Computed values

r²SCAN gives MgLiP (space group P4/nmm) a cell volume V of 95.30 Å³ and a number of atoms in the cell of 6.
PET-OMat-S (machine-learned potential) predicts that TiOBr2 (space group P4/mmm) has a cell volume V of 100.2 Å³, a number of atoms in the cell of 4 and a volume per atom of 25.06 Å³.
MACE-MPA-0 (machine-learned potential) gives CaTaPd6 (space group P4/mmm) a cell volume V (Z = 1) of 133.1 Å³.
GGA-PBEsol predicts that Ti2Zn (space group P6_3/mmc) has a cell volume V of 93.22 Å³ and a number of atoms in the cell of 6.